Calculated properties

- NaBC<sub>6</sub>H<sub>3</sub>F<sub>5</sub> (space group P2<sub>1</sub>), (10-2) surface, top layer F, then H: r²SCAN+rVV10 Δz of surface F (positive away from the slab center) 0.06 angstrom
- KNd<sub>2</sub>CuS<sub>4</sub> (space group Cmcm), (100) surface, top layer KNd<sub>2</sub>CuS<sub>4</sub>, then KNd<sub>2</sub>CuS<sub>4</sub>: DFT-r2SCAN Δz of surface K (positive away from the slab center) 0.00 angstrom, Δz of surface Nd (positive away from the slab center) -0.23 angstrom, Δz of surface Cu (positive away from the slab center) -0.47 angstrom
- YP3O9 (space group P21/m), (100) surface, ending in O over 5 O: DFT-r2SCAN Δz of surface O (positive away from the slab center) -0.10 angstrom
- Ba2Zn (space group I4/mmm), (103) surface, ending in Ba over Zn: r²SCAN+rVV10 Δz of surface Ba (positive away from the slab center) -0.02 angstrom
- double perovskite Sr<sub>2</sub>CaIrO<sub>6</sub>, (10-1) surface, top layer O, then O: DFT-r2SCAN Δz of surface O (positive away from the slab center) -0.25 angstrom
- VS (space group P63/mmc), (21-30) surface, ending in S over 2 V, S and S: DFT-r2SCAN Δz of surface S (positive away from the slab center) -0.04 angstrom
- CdSnSb2 (space group I-42d), (001) surface, ending in half a plane of Sb over CdSn: r²SCAN+rVV10 Δz of surface Sb (positive away from the slab center) 0.12 angstrom
- Pd<sub>2</sub>Sn (space group Pnma), (101) surface, top layer Sn, then Pd and 2 Pd: DFT-r2SCAN Δz of surface Sn (positive away from the slab center) -0.10 angstrom
- BaZnMo<sub>2</sub>O<sub>8</sub> (space group P-3m1), (10-12) surface, top layer half a plane of O, then half a plane of O and MoO<sub>2</sub>: DFT-r2SCAN Δz of surface O (positive away from the slab center) -0.34 angstrom
- ZnSiO<sub>3</sub> (zinc metasilicate) (space group Ibam), (100) surface, top layer O, then Si and 2 O: DFT-r2SCAN Δz of surface O (positive away from the slab center) -0.05 angstrom
- SrCaMgSbP (space group Cmc21), (010) surface, ending in Sr over P: r²SCAN+rVV10 Δz of surface Sr (positive away from the slab center) -0.34 angstrom
- SnGeF<sub>6</sub> (space group Fm-3m), (100) surface, top layer F, then SnGeF<sub>4</sub>: DFT-r2SCAN Δz of surface F (positive away from the slab center) -0.29 angstrom